Simulation summary

With LAK, we obtain for cubic Ga3Zr (space group No. 221) a unit cell volume of 71.45 Å³ and a number of formula units Z of 1.